Simulation summary

crystal; space group; method; average longitudinal optical (LO) phonon energy [meV]
antifluorite Mg2Ge; -; r2SCAN; 33
Cd2CaSb2; No. 164; r²SCAN+rVV10 and r²SCAN; 22
Al2CaSr2P4; No. 12; r2SCAN; 34
IrSiS; P21/c; r2SCAN; 49
InLa5Te8; No. 82; r²SCAN+rVV10 and r²SCAN; 18
NaAs; P21/c; r2SCAN; 20
Ba3Sb2P; No. 189; r²SCAN+rVV10 and r²SCAN; 19
GaCdAsS; No. 160; r2SCAN; 35
CuPt-ordered Ga2AsP; -; r2SCAN; 42
beta-HfSrS3; -; r2SCAN; 36
MgCaSrSbP; No. 36; r²SCAN+rVV10 and r²SCAN; 28
InGeO3; No. 162; r2SCAN; 65
ZnPSeS2; No. 12; r²SCAN+rVV10 and r²SCAN; 24
Ti2CaBaO6; No. 38; r2SCAN; 79
InBiBa2Se5; No. 36; r²SCAN+rVV10 and r²SCAN; 18
Sb2Te2Se; No. 160; r²SCAN+rVV10 and r²SCAN; 16
RhF3; No. 167; r2SCAN; 74
KAs; No. 19; r²SCAN+rVV10 and r²SCAN; 15